Calculated properties

At the r²SCAN level, TaRh2Al3 [P4mm] shows a free-carrier plasma energy averaged over all directions of 2.623 eV, an in-plane Drude plasma frequency of 2.560 eV, an intraband plasma frequency ωp (E ∥ c) of 2.744 eV, a ρ0λ averaged over transport directions of 29.56 10⁻¹⁶ Ω m², a (ρλ)_ab of 33.93 10⁻¹⁶ Ω m² and a c-axis resistivity–mean free path product of 23.50 10⁻¹⁶ Ω m².